- orthorhombic SrCaMgAsP (Cmc2_1): HSE06 cell volume V (20 atoms) 512.3 Å³